Calculated properties

According to DFT-r2SCAN, YNi$_{4}$As$_{2}$ in P4$_{2}$/mnm, No. 136 has a one-dimensional rms displacement of Y atoms at 298 K of 0.070 Å, a one-dimensional rms displacement of Ni atoms at 298 K of 0.080 Å and a one-dimensional rms displacement of As atoms at 298 K of 0.069 Å.